Simulation summary

Task: estimate the hybrid DFT (HSE06) result for KTlIn2Se4 [I422].
Answer: calculated minimum direct band gap 2.92 eV

Q: What does hybrid DFT (HSE06) give for AlGaN2 [Pna21, #33]?
A: The enthalpy of formation is -1.03 eV/atom.

Q: What does DFT (r2SCAN) give for Ti2EuNaO6 [Pmn21, #31]?
A: The mean net atomic charge of Na from Bader analysis is 0.89 e, the mean net atomic charge of Eu from Bader analysis is 2.08 e, the mean net atomic charge of Ti from Bader analysis is 2.34 e and the mean net atomic charge of O from Bader analysis is -1.27 e.

Q: What does hybrid DFT (HSE06) give for MnSrBaSe3 [Cmcm, #63]?
A: The calculated minimum direct band gap is 2.66 eV.